Calculated properties

r2SCAN predicts that tetragonal Cs2TiGa2As4 (P42/mcm) has a magnetic moment of 0.00 μB/formula unit.